{"formula": "MnCu3In4", "sg": "I4/mmm", "xc": "r²SCAN", "remark": "doubtful", "magnetic moment [μB/atom]": 0.38}
{"formula": "NpLiRb2Cl6", "sg": "No. 225", "xc": "r2SCAN+rVV10", "magnetic moment [μB/atom]": 0.40}
{"formula": "Cr4NiCuSe8", "sg": "No. 216", "xc": "r²SCAN", "magnetic moment [μB/atom]": 0.67}
{"formula": "Cu3Bi2LaO3S3", "sg": "No. 59", "xc": "r²SCAN", "magnetic moment [μB/atom]": 0.00}
{"formula": "HgHf3C", "sg": "No. 63", "xc": "r²SCAN", "magnetic moment [μB/atom]": 0.00}
{"formula": "W18O49", "sg": "P2/m", "xc": "LDA", "magnetic moment [μB/atom]": 0.00}
{"formula": "V2MnTe4", "sg": "No. 8", "xc": "r²SCAN", "magnetic moment [μB/atom]": 0.55}
{"formula": "TlPuV2O8", "sg": "C2/m", "xc": "r²SCAN", "magnetic moment [μB/atom]": 0.25}
{"formula": "K4Hf2O2F10", "sg": "No. 58", "xc": "r2SCAN+rVV10", "magnetic moment [μB/atom]": 0.00}
{"formula": "tolbachite (copper(II) chloride)", "xc": "r²SCAN", "magnetic moment [μB/atom]": 0.00}
{"formula": "gadolinium hexaboride", "sg": "No. 221", "xc": "r²SCAN", "magnetic moment [μB/atom]": 0.99}
{"formula": "ZrNbB4", "sg": "P6/mmm", "xc": "r²SCAN", "magnetic moment [μB/atom]": 0.00}
{"formula": "Co4TiZrSc2", "sg": "No. 123", "case": "under biaxial strain of +3.6% in the (100) plane", "xc": "r²SCAN", "remark": "doubtful", "magnetic moment [μB/atom]": 0.28}
{"formula": "SrMnC2O6", "sg": "No. 148", "xc": "r2SCAN+U", "magnetic moment [μB/atom]": 0.00}
{"formula": "ZrBa4Sb4", "sg": "No. 2", "xc": "r²SCAN", "magnetic moment [μB/atom]": 0.00}
{"formula": "Ca2CoAuN", "sg": "P4/mmm", "xc": "r²SCAN", "magnetic moment [μB/atom]": 0.00}
{"formula": "La3Si2", "sg": "No. 127", "xc": "r2SCANh", "magnetic moment [μB/atom]": 0.18}
{"formula": "Co2Sc5", "sg": "No. 15", "xc": "r²SCAN", "magnetic moment [μB/atom]": 0.00}
{"formula": "HgBeSe2", "sg": "I-42d", "xc": "HSE06", "magnetic moment [μB/atom]": 0.00}
{"formula": "Rh3MnSc2", "sg": "No. 65", "xc": "r²SCAN", "magnetic moment [μB/atom]": 0.75}
{"formula": "lithium iron(III) phosphate", "sg": "No. 148", "xc": "r2SCAN+U", "magnetic moment [μB/atom]": 0.00}
{"formula": "Zn2Si2AsP3", "sg": "No. 5", "xc": "r²SCAN", "magnetic moment [μB/atom]": 0.00}
{"formula": "TaFeSr2O6", "sg": "No. 123", "xc": "mBEEF", "remark": "doubtful: the k-mesh, or the interpolation on it, may be too coarse", "magnetic moment [μB/atom]": 0.47}
{"formula": "Ni4Pd3Fe", "sg": "No. 139", "xc": "WC", "magnetic moment [μB/atom]": 0.82}
{"formula": "NiVZr", "sg": "No. 38", "xc": "r²SCAN", "magnetic moment [μB/atom]": 0.08}
{"formula": "dicobalt silicide", "sg": "No. 62", "xc": "r2SCAN+D4", "magnetic moment [μB/atom]": 0.50}
{"formula": "Mg2TlIn5Si2As2P8", "sg": "P-421m", "xc": "r²SCAN", "magnetic moment [μB/atom]": 0.00}
{"formula": "Tl2NiGeO5", "sg": "P1", "xc": "r2SCAN+U", "remark": "the magnetic order is undecided", "magnetic moment [μB/atom]": 0.06}
{"formula": "RuNaK2Cl6", "sg": "No. 12", "xc": "r2SCAN+rVV10", "magnetic moment [μB/atom]": 0.10}
{"formula": "Hf2CrMn3", "sg": "R-3m", "case": "+1.5% uniaxial strain along [1-100]", "xc": "TASK", "magnetic moment [μB/atom]": 1.71}
{"formula": "Cs2UO14N4", "sg": "No. 14", "xc": "r2SCAN+rVV10", "magnetic moment [μB/atom]": 0.00}
{"formula": "Mg30MnFeO32", "sg": "Pmmm", "xc": "r2SCAN+U", "magnetic moment [μB/atom]": 0.02}